crystal	space group	theory	result
GeS2	I-42d	GGA-PBEsol	unit cell volume (12 atoms) 280.4 Å³
La-Cu-Au compound LaCu2Au	P4/mmm	DFT-LDA	unit cell volume (Z = 1) 75.08 Å³